TaMnCoRu (F-43m, no. 216)
functional: r2SCAN
states at the Fermi level: 0.25 per eV per atom

La4GeAs2Se (P2/m)
functional: r²SCAN+rVV10
states at the Fermi level: 0.13 per eV per atom